First-principles data

1. Na2La2Ti3O10 (I4/mmm): r2SCAN energy of formation -3.3 eV/atom
2. BiInHg2Sr (C2/m, #12): r2SCAN energy of formation -0.4 eV/atom
3. C5H8N4O4 (Cc): r²SCAN+rVV10 energy of formation -0.6 eV/atom
4. AlCd4Ca5 (P4/mmm, #123): PET-OMAD-S (machine-learned potential) energy of formation -0.3 eV/atom
5. Pd12Ba2Si7 (P-6, #174): r2SCAN energy of formation -0.7 eV/atom
6. Zn2LaMg2 (I4/mmm, #139): PET-OMat-S (machine-learned potential) energy of formation -0.2 eV/atom
7. Ca2Cu3Sb (R-3m): MACE-MPA-0 (machine-learned potential) (remark: doubtful: it relaxed to a cell whose proportions differ from the given one's by over 8%) energy of formation -0.2 eV/atom
8. USrI6 (C2/c, #15): r²SCAN+rVV10 energy of formation -1.4 eV/atom
9. Ge3SCl4 (Cc): r²SCAN+rVV10 energy of formation -0.7 eV/atom
10. HgK2CsBr5 (Immm, #71): r²SCAN+rVV10 energy of formation -1.5 eV/atom
11. Sr3Au2Bi2 (C2/m): r²SCAN+rVV10 energy of formation -0.9 eV/atom
12. Hg3AsCl3 (Pm, #6): r2SCAN energy of formation -0.5 eV/atom